Simulation summary

r²SCAN + SOC run on YCuSnS3 (P2_1/m), holes finished: Seebeck coefficient at 600 K (doping 1e+18 per cm³) = 647 μV/K, Seebeck coefficient at 600 K (doping 1e+19 per cm³) = 450 μV/K, Seebeck coefficient at 600 K (doping 1e+20 per cm³) = 266 μV/K, Seebeck coefficient at 600 K (doping 1e+21 per cm³) = 125 μV/K
r2SCAN run on Mg5AuIn2 (Pbam) finished: absorption of a small sphere in water (400 to 700 nm) = 7.6 μm²/μm³, absorption of a small sphere in water (700 to 1350 nm) = 2.0 μm²/μm³